First-principles data

cadmium chloride in R-3m / r²SCAN+rVV10 / unit-cell volume (hexagonal axes): 222.0 Å³ / number of formula units Z: 3